Simulation summary

compound & system & theory & remark & luminescence band width at 300 K for capture of an electron by the defect with charge 0 [eV] \\
\hline
orthorhombic yttrium fluoride & Ca at the Y position & DD-RSH-CAM & further charges may be stable & 0.85 \\